Computed values

Sc6HfAl (P4/mmm) by DFT-r2SCAN → formation energy relative to the convex hull 112 meV atom⁻¹, cohesive energy 4.30 eV per atom, density of states at the Fermi level 1.01 per eV per atom, band value of the electronic specific heat coefficient 19.12 mJ/(mol K²), crystallographic density D_x 4.26 g/cc, formation energy per atom including spin-orbit coupling -0.040 eV per atom
Rh2HfGe (I4/mmm) by DFT-r2SCAN → formation energy relative to the convex hull 69 meV atom⁻¹, cohesive energy 6.12 eV per atom, density of states at the Fermi level 0.21 per eV per atom, band value of the electronic specific heat coefficient 1.96 mJ/(mol K²), crystallographic density D_x 12.39 g/cc, formation energy per atom including spin-orbit coupling -0.841 eV per atom
AuPt2 (P-3m1) by DFT-PBEsol → entropy at 298.15 K 128.46 J/(mol K)
CdAs2 (cadmium diarsenide) (I4_122) by r2SCAN+rVV10 → average atomic volume at room temperature 25.10 Å³ per atom, density at room temperature 5.78 g/cc, B_static 47 GPa, bulk modulus at 0 K 46 GPa, bulk modulus at room temperature 45 GPa, heat capacity at constant pressure (T = 300 K) 71.7 J/(mol K) [measured: density 5.8 g/cm³ (directly measured)]
Ba3SiO (Pnma) by r2SCAN, quasi-harmonic to first order, at constant pressure, with the electrons' part, if any → constant-pressure heat capacity C_p at room temperature computed with the r2SCAN functional 122.0 J/(mol K)
SrMn2AsP (I4mm) by DFT-r2SCAN → isochoric molar heat capacity at 50 K 38.0 J/(mol K), isochoric molar heat capacity at 100 K 78.0 J/(mol K), isochoric molar heat capacity at 200 K 108.5 J/(mol K), isochoric molar heat capacity at 298 K 117.0 J/(mol K), isochoric molar heat capacity at 600 K 122.5 J/(mol K), isochoric molar heat capacity at 1000 K 124.0 J/(mol K)
Au3GeSb (C2/m) by DFT-r2SCAN → formation energy relative to the convex hull 87 meV atom⁻¹, cohesive energy 3.28 eV per atom, density of states at the Fermi level 0.30 per eV per atom, band value of the electronic specific heat coefficient 3.55 mJ/(mol K²), crystallographic density D_x 12.06 g/cc, formation energy per atom including spin-orbit coupling 0.058 eV per atom
NbPt12Ga3 (P4/mmm) by DFT-r2SCAN → formation energy relative to the convex hull 2 meV atom⁻¹, cohesive energy 5.74 eV per atom, density of states at the Fermi level 0.48 per eV per atom, band value of the electronic specific heat coefficient 18.2 mJ/(mol K²), crystallographic density D_x 18.12 g/cc, formation energy per atom including spin-orbit coupling -0.520 eV per atom
HfV3Si2C6 (P3m1) by PBEsol+DMFT → linear specific heat coefficient γ 21.61 mJ/(mol K²)
TiFeRh4Zn2 (P4/mmm) by DFT-r2SCAN → formation energy relative to the convex hull 0.0 meV atom⁻¹, cohesive energy 4.89 eV per atom, density of states at the Fermi level 0.18 per eV per atom, band value of the electronic specific heat coefficient 3.28 mJ/(mol K²), crystallographic density D_x 9.91 g/cc
PtPdCo2Ni2 (Imm2) by PBEsol+DMFT → linear specific heat coefficient γ 148.50 mJ/(mol K²)
CuAu14Ga (Amm2) by DFT-r2SCAN → formation energy relative to the convex hull 26 meV atom⁻¹, cohesive energy 3.43 eV per atom, density of states at the Fermi level 0.30 per eV per atom, band value of the electronic specific heat coefficient 11.4 mJ/(mol K²), crystallographic density D_x 17.53 g/cc, formation energy per atom including spin-orbit coupling -0.015 eV per atom